Compound & Space group & System & Method & Calculated energy band gap [eV] \\
\hline
Ta$_{3}$Al$_{3}$Bi$_{4}$ & I$\bar{4}$3d, No. 220 & - & r²SCAN+rVV10 & 0.00 \\
CrIr$_{7}$ & Fm$\bar{3}$m, No. 225 & under biaxial strain of +3% in the (111) plane & HSE06 & 0.00 \\